DFT results

## Pb2Sn2Se3Te [#8]
HSE06 results
unit cell volume: 477.7 Å³
number of formula units Z: 2

## Hf4AsN4Te [#194]
r²SCAN results
cell volume (20 atoms): 314.8 Å³

## TaZrCN [P4/mmm]
PET-OMat-S (machine-learned potential) results
unit-cell volume: 46.71 Å³
number of atoms in the cell: 4

## Zr7NbPd16Ga8 [#225]
r²SCAN results
cell volume V (128 atoms): 2097 Å³

## BeW3N6 [#6]
r²SCAN results
cell volume (Z = 2): 185.6 Å³
volume per atom: 9.280 Å³

## AgAuLiPO4 [I-4]
PBEsol results
unit-cell volume: 195.0 Å³
number of formula units Z: 2

## Mg3WP4 [#1]
r2SCAN+rVV10 results
unit cell volume (Z = 8): 1182 Å³

## SrIn4 [#139]
PBEsol results
cell volume V: 284.9 Å³
number of formula units Z: 2
volume per atom: 28.49 Å³